First-principles data

[r2SCAN + SOC] ordered Sr0.25Ca0.75O [Pm-3m, #221]: conduction spin splitting coefficient α = 0.00 eV Å